| crystal | symmetry | theory | Psp [μC cm⁻²] | ferroelectric switching barrier (upper bound) [meV/atom] | polar well depth ΔE per atom (upper bound) [meV/atom] | E_nonpolar − E_polar [meV/atom] |
|---|---|---|---|---|---|---|
| Nb2P4O15 | P21 | DFT-r2SCAN | 0.5 | 1.2 | 1.2 | 1.2 |